Calculated properties

We ran r2SCAN meta-GGA on NbKS2 (No. 194) (at T = 300 K) and found that its percentage ratio of third-order to harmonic forces under classical thermal sampling is 15, its percent 4-phonon contribution to τ⁻¹ of heat-carrying phonons is 9 and its wave-like tunneling share of κL in percent is 1.

When PdK3HS2O6Cl2 (No. 36) is calculated with r2SCAN meta-GGA, the electron m* (∥ a) is 0.95 mₑ, the electron m* (∥ c) is 2.5 mₑ and the electron effective mass along [010] is 3.1 mₑ.